Simulation summary

With r²SCAN, we obtain for a dilute Cd solute in HfTi5C5 in C2/m a Cd solution energy E_sol of 3.00 eV, a dissolution energy of cadmium at saturation of 3.08 eV and a relaxation volume of the Cd solute of 5.0 Å^3.